First-principles data

orthorhombic Gd3AlO6 (space group No. 36) / DFT-r2SCAN / maximum spin moment within an atomic sphere: 6.86 μB / mean spin splitting ⟨ΔEs⟩ of the filled bands (topmost 1 eV): 0.016 eV / mean spin-splitting energy over the first 1 eV of the unoccupied bands: 0.004 eV / energy of the lowest competing magnetic order relative to the lowest altermagnetic order: 0.0 meV per magnetic atom